Calculated properties

CsRb2As (Fm-3m) | r2SCAN meta-GGA | bulk modulus 15 GPa
beta″-Al3Mg | r2SCAN meta-GGA | London penetration depth without defects in r2SCAN, with any correction for spin-orbit coupling 24 nm | coherence length without defects in r2SCAN, with any correction for spin-orbit coupling 3773 nm | product of λ and the phonons' mean square energy in r2SCAN, with any correction for spin-orbit coupling 301 meV² | logarithmic mean energy of the phonons that couple 25.1 meV
TbGdO2S (P3m1, no. 156) | r2SCAN meta-GGA (remark: 4f levels left out) | energy above hull 1 meV/atom | density 7.47 g/cm³ | net moment without the 4f moments of Tb 0.00 μB per formula unit
Co3Pt5 (P4/mmm) | r2SCAN meta-GGA | shear modulus 98.3 GPa | Young's modulus 259 GPa | Poisson ratio 0.32 | density 17.3 g/cm³ | hydrostatic bulk modulus 238 GPa | universal anisotropy index 0.83
VNa2KO4, (100) slab, approximately 14 Å thick, indexed in the unit cell of the ordered structure | vdW-DF3-opt2 | calculated smallest direct gap 3.310 eV
IrKHCl6 (P1, no. 1) | r²SCAN+rVV10 shifted to the HSE06 gap | calculated onset above band gap 0.34 eV | onset of direct absorption at 10 per μm 1.94 eV | direct absorption at 589 nm 25 per μm | efficiency of an ideal solar cell 0.5 μm thick by direct absorption 22.3 %
ordered Ti0.5Hf0.5B (Amm2, no. 38) | r2SCAN meta-GGA | volume 12 Å³/atom
VIn2ScO6 (R3, no. 146), temperature: 300 K | r²SCAN+U | lattice thermal conductivity 6.3 W/(m K) | isotopically pure lattice thermal conductivity 6.3 W/(m K) | lattice thermal conductivity in 100 nm grains 4.2 W/(m K) | lattice thermal diffusivity 2.3 mm²/s | isochoric heat capacity 2.76 MJ/(m³ K) | heat capacity weighted anharmonic linewidth percent of frequency 2.7